## CaCu5-type GdFe₅, 155Gd Mössbauer spectroscopy
r2SCAN results
isomer shift against a source in SmPd3 (Gd): 0.25 mm/s
quadrupole coupling (Gd): 6.32 mm/s
field gradient Vzz (Gd): 14.4 ×10²¹ V/m²
field gradient's asymmetry (Gd): 0.00

## GdMo₄C₄ (I4/m), 155Gd Mössbauer spectroscopy
r2SCAN results
isomer shift against a source in SmPd3 (Gd): 0.62 mm/s
quadrupole coupling (Gd): 2.63 mm/s
field gradient Vzz (Gd): 5.97 ×10²¹ V/m²
field gradient's asymmetry (Gd): 0.01

## Ra₂GdPaO₆ (Fm-3m), 155Gd Mössbauer spectroscopy
r2SCAN results
isomer shift against a source in SmPd3 (Gd): 0.44 mm/s
quadrupole coupling (Gd): 0.00 mm/s

## Cs₃GdV₂O₈ (P-3m1), 155Gd Mössbauer spectroscopy
r2SCAN results
isomer shift against a source in SmPd3 (Gd): 0.53 mm/s
quadrupole coupling (Gd): 1.18 mm/s
field gradient Vzz (Gd): 2.68 ×10²¹ V/m²
field gradient's asymmetry (Gd): 0.00